First-principles data

At the r2SCAN meta-GGA level, Ca1 H8 Y3 (space group Pm-3m, No. 221) shows a unit-cell volume of 144.0 Å³ and a number of formula units Z of 1.

At the r2SCAN meta-GGA level, orthorhombic NbO(PO4) (space group Pnma, No. 62) shows a unit cell volume (Z = 4) of 409.6 Å³.

At the vdW-DF-cx level, tsumoite (BiTe) shows a unit cell volume of 407.2 Å³ and a number of formula units Z of 6.

According to r2SCAN meta-GGA, Hf4S7Se (space group R3m) has a conventional cell volume (hexagonal axes, 36 atoms) of 845.6 Å³.

According to r2SCAN meta-GGA, Nb3 Ni2 (space group P63/mmc, No. 194) has a cell volume (10 atoms) of 164.5 Å³.

According to HISS, C3 Ti2 Zr2 (space group R-3m, No. 166) has a unit cell volume (hexagonal axes, Z = 3) of 275.6 Å³.

At the r2SCAN meta-GGA level, B2 Bi2 O12 Si3 (space group I213, No. 199) shows a unit cell volume of 1066 Å³ and a number of atoms in the cell of 76.

At the r2SCAN meta-GGA level, CsCl-type NiSi shows a volume of the unit cell (2 atoms) of 21.99 Å³.

According to DFT (PBE), Al1 I1 K2 O6 (space group Fm-3m, No. 225) has a unit cell volume of 471.2 Å³, a number of atoms in the cell of 40 and a volume per atom of 11.78 Å³.

According to DFT (PBEsol), ZnGeO3 (space group Pnma) has a volume of the unit cell of 186.5 Å³ and a number of formula units Z of 4.

According to PET-OMAD-S (machine-learned potential), TlInS2-II (space group R-3m, No. 166) has a conventional cell volume (hexagonal axes, 12 atoms) of 281.0 Å³ and a volume per atom of 23.42 Å³.

At the r²SCAN+U level, Fe2 Mn1 O4 (space group C2/m, No. 12) shows a volume of the unit cell of 621.6 Å³, a number of formula units Z of 8 and a volume per atom of 11.10 Å³.

According to HSE06 hybrid DFT, thorutite (ThTi2O6) has a unit-cell volume (18 atoms) of 230.2 Å³.

According to r2SCAN meta-GGA, As1 Co4 P3 (space group Pm, No. 6) has a unit cell volume of 94.32 Å³ and a number of formula units Z of 1.

At the r²SCAN+rVV10 level, P4 Ru3 (space group P21/m, No. 11) shows a unit cell volume of 202.2 Å³, a number of atoms in the cell of 14 and a volume per atom of 14.44 Å³.

At the DFT-LDA level, Ag1 Bi1 Cl1 N1 (space group R3m, No. 160) shows a unit cell volume (hexagonal axes, 12 atoms) of 223.1 Å³.

At the MACE-MPA-0 (machine-learned potential) level, Re7 V2 (space group P-3m1, No. 164) shows a unit-cell volume of 131.3 Å³, a number of formula units Z of 1 and a volume per atom of 14.59 Å³.

According to r2SCAN meta-GGA, B20 Ge3 Si5 (space group P1, No. 1) has a unit cell volume of 299.6 Å³ and a number of formula units Z of 1.

At the r²SCAN+rVV10 level, Ba2 Gd1 Na1 Te4 (space group I-42d, No. 122) shows a volume of the conventional unit cell of 1333 Å³ and a number of atoms in the cell of 32.

At the HSE06 hybrid DFT level, Cd1 Mn1 Sn1 (space group P4/nmm, No. 129) (remark: not the ground state) shows a volume of the unit cell (Z = 2) of 134.7 Å³.

At the PET-MAD-S 1.6+D3(BJ) (machine-learned potential) level, Cl2 In1 N2 V1 (space group Cm, No. 8) shows a cell volume V (12 atoms) of 227.4 Å³ and a volume per atom of 18.95 Å³.

According to PET-OMAD-S (machine-learned potential), Nb1 S6 Ta2 W1 (space group R3, No. 146) has a unit cell volume (hexagonal axes) of 511.2 Å³ and a number of atoms in the cell of 30.

At the DFT (PBEsol) level, Co1 H4 Y1 (space group Cmcm, No. 63) shows a unit cell volume of 188.6 Å³ and a number of atoms in the cell of 24.

At the PET-OMat-S (machine-learned potential) level, Ga2 Rh2 Sr1 (space group Fddd, No. 70) shows a cell volume of 839.8 Å³ and a number of formula units Z of 8.